Calculated properties

| Compound | Symmetry | Method | Result |
|---|---|---|---|
| TaMoTe4 | P-6m2 | rev-vdW-DF2 | conventional cell volume (Z = 1) 156.6 Å³ |
| TaNi2Al | Fm-3m | DFT-r2SCAN | cell volume (16 atoms) 209.1 Å³ |
| Ga2Al2TeSe5 | P1 | DFT-PBEsol | cell volume 253.6 Å³; number of atoms in the cell 10 |
| Cs4SnO4 | C2/c | DFT-r2SCAN | cell volume 948.6 Å³; number of formula units Z 4 |
| B1 HfC | - | revTPSS | unit-cell volume (Z = 4) 99.04 Å³ |
| hcp Rh | P6_3/mmc | DFT-PBE | volume of the conventional unit cell 28.25 Å³; number of atoms in the cell 2 |
| Ca8Rh | Fm-3m | DFT (LDA) | unit cell volume 1249 Å³; number of formula units Z 4 |
| ZrTi4N5 | R-3m | DFT-PBEsol | conventional cell volume (hexagonal axes) 293.6 Å³; number of formula units Z 3 |
| La2MnFeO6 | Fm-3m | DFT-PBE | volume of the unit cell (40 atoms) 474.5 Å³; volume per atom 11.86 Å³ |
| Tl2Se | P-3m1 | rMS-RPBEl | volume of the unit cell 109.4 Å³; number of atoms in the cell 3 |
| Mg2BeP2 | P3m1 | DFT-r2SCAN | unit-cell volume (5 atoms) 88.74 Å³ |
| SrPd2P2 | I4/mmm | DFT-PBEsol | cell volume (Z = 2) 171.6 Å³ |